ScTiOs2 [Fm-3m], (210) surface; DFT (PBEsol); surface formation energy: 2.88 J/m2
Ga4Se3 [Pnnm, no. 58], (100)-oriented surface; r2SCAN+rVV10; surface formation energy: 0.36 J/m2
AuAg3 [Cmcm, no. 63], (001)-oriented surface, thickness t = 7.1 Å; PET-OMat-S (machine-learned potential); surface formation energy: 0.71 J/m2
Nb2Ni7 [C2/m, no. 12], (001)-oriented surface, thickness t = 5.9 Å; rMS-RPBEl (remark: doubtful: it includes the strain energy of another functional's geometry); surface formation energy: 2.54 J/m2
Fe5Ni4 [I4/mmm, no. 139], (105)-oriented surface; r2SCAN meta-GGA; surface formation energy: 2.55 J/m2
Li4Sn3O8 [R-3m, no. 166], (0001)-oriented surface; r2SCAN meta-GGA (remark: perhaps lowered by a distortion); surface formation energy: 0.37 J/m2
inverse Heusler Mn2CoSi, (111)-oriented surface; r2SCAN meta-GGA; surface formation energy: 1.98 J/m2
PbBi [Cmcm, no. 63], (061)-oriented surface; optB86b-vdW; surface formation energy: 0.46 J/m2
Ca2Rh6B [Fm-3m, no. 225], (111)-oriented surface, thickness t = 4.7 Å; r2SCAN meta-GGA; surface formation energy: 1.56 J/m2
LuInO3 [P63cm, no. 185], (11-20)-oriented surface; r2SCAN meta-GGA; surface formation energy: 1.04 J/m2
AlSb [Pm-3n, no. 223], (221)-oriented surface; r2SCAN meta-GGA; surface formation energy: 0.37 J/m2
Mo4O11 [Pnma], (010) surface, ending in half a plane of O over Mo4O4; r2SCAN meta-GGA; surface formation energy: 0.69 J/m2
Co3B [Cmcm, no. 63], (112)-oriented surface; r2SCAN meta-GGA; surface formation energy: 2.57 J/m2
Mg2SeS [R3m, no. 160], (11-20)-oriented surface; r2SCAN meta-GGA; surface formation energy: 0.58 J/m2
Sr-åkermanite (Sr2MgSi2O7) [P-421m], (100) surface, ending in O over Sr; r2SCAN meta-GGA; surface formation energy: 1.46 J/m2
Cr5B6 [Cmmm, no. 65], (111)-oriented surface; r2SCAN meta-GGA; surface formation energy: 2.67 J/m2